First-principles data

Cr3Si-type Mo3Os
functional: PBEsol+SOC
phonon cutoff energy: 36 meV